DFT results

formula; symmetry; functional; result
Y₄AuAl₃; #25; PET-OMat-S (machine-learned potential); unit-cell volume (8 atoms) 196.5 Å³
SiTeS₄; #140; r2SCAN+rVV10; "cell volume 582.5 Å³; number of atoms in the cell 24"
Cs₃CaMgZnAs₃; #39; HSE06+D3; "unit cell volume (36 atoms) 1067 Å³; volume per atom 29.63 Å³"
V5Ge3; I4/mcm; optB86b-vdW; unit-cell volume (Z = 4) 435.2 Å³
Na₂MoO₄; #15; DFT-r2SCAN; "unit cell volume (56 atoms) 763.3 Å³; volume per atom 13.63 Å³"
Mo₃Cr₅; #123; HISS+SOC; conventional cell volume (Z = 1) 102.5 Å³
Ca₂Ag₃SbO₆; #12; DFT-HSE06; "conventional cell volume 373.9 Å³; number of formula units Z 2"
Sc₂AgSn₄; #139; DFT-r2SCAN; "unit cell volume 334.9 Å³; number of atoms in the cell 14"
HfO₂; #164; DFT-r2SCAN; "volume of the conventional unit cell (Z = 1) 43.68 Å³; volume per atom 14.56 Å³"
Mn5Si3-type Zr5Si3; P63/mcm; r2SCAN+D3; "unit cell volume (Z = 2) 303.8 Å³; volume per atom 18.99 Å³"
CaIr₂GaSi; #107; DFT-r2SCAN; "unit cell volume 174.0 Å³; number of formula units Z 2; volume per atom 17.40 Å³"
Y₂Sc₂Sb₃Te; #65; DFT-PBEsol; volume of the conventional unit cell (Z = 2) 427.3 Å³
Mg₂SeS; #166; HSEsol; "unit-cell volume (hexagonal axes) 223.0 Å³; number of formula units Z 3; volume per atom 18.58 Å³"
Li₅Ge₂; #71; DFT-PBE; unit cell volume (28 atoms) 509.0 Å³
Hf₃TiP₄; #187; MACE-MPA-0 (machine-learned potential); "unit cell volume 276.2 Å³; number of atoms in the cell 16"
Sc₂MgInN; #123; DFT-r2SCAN; "volume of the unit cell 86.10 Å³; number of formula units Z 1"